{"formula": "monoclinic InBaTe2", "sg": "P21/c, No. 14", "xc": "HSE06 hybrid DFT", "calculated band gap [eV]": 0.00}